* trigonal Al2Zn2MgBa in No. 164: MACE-MPA-0 (machine-learned potential) lowest optical phonon at the zone centre (negative if imaginary) 66.91 cm⁻¹